1. VAuSe2 [No. 194]: DFT (r2SCAN) energy of formation -0.59 eV/atom
2. MoFr2OF5 [No. 107]: r²SCAN+U energy of formation -2.85 eV/atom
3. Tl2SeO4 (thallium selenate) [No. 62]: r²SCAN0 (remark: it relaxed far from the starting structure) energy of formation -0.89 eV/atom; vs experimental value: formation enthalpy -151 kcal/mol (298 K)
4. SrTh3Bi4 [Cmmm]: r²SCAN+rVV10 energy of formation -0.88 eV/atom
5. TiSb12O20 [No. 197]: r²SCANh energy of formation -1.48 eV/atom
6. Eu3Hf3Sb4 [R-3m]: DFT (r2SCAN) energy of formation -0.67 eV/atom
7. Y2RbCsSe4 [No. 187]: r²SCAN+rVV10 energy of formation -2.04 eV/atom
8. In4PdYb [No. 63]: DFT (r2SCAN) energy of formation -0.54 eV/atom
9. TiFeAsSe2 [No. 11]: r²SCAN+rVV10 energy of formation -0.77 eV/atom
10. Au6NbTa2 [No. 166]: DFT (PBEsol) energy of formation -0.15 eV/atom
11. Rh2Yb3H12 [No. 164]: DFT (r2SCAN) energy of formation -0.57 eV/atom
12. Cd2PbSeTe2 [No. 8]: DFT (r2SCAN) energy of formation -0.51 eV/atom